Calculated properties

According to r2SCAN with HSE06 band edges, Mg_Al in Ca2Al2Sn2O9 (Pbcn, No. 60) has a number of unpaired spins in charge state +2 of 1, a number of unpaired spins in charge state +1 of 0.00, a number of unpaired spins in charge state 0 of 1 and a number of unpaired spins in charge state -1 of 0.00.
At the r2SCAN with HSE06 band edges level, V_La in La2OSeF2 (R-3m, No. 166) (6c site (0, 0, 0.13)) shows a number of unpaired spins in charge state +1 of 0.00, a number of unpaired spins in charge state -2 of 1 and a number of unpaired spins in charge state -3 of 0.00.
At the r2SCAN+rVV10 with HSE06 band edges level, Nb on Sn's site in 4H-SnS2 (P63mc) shows a number of unpaired spins in charge state +1 of 0.00 and a number of unpaired spins in charge state 0 of 1.
At the r2SCAN+rVV10 with HSE06 band edges level, V_Te in zincblende magnesium telluride (remark: further charges may be stable) shows a number of unpaired spins in charge state +2 of 0.00, a number of unpaired spins in charge state 0 of 0.00 and a number of unpaired spins in charge state -1 of 1.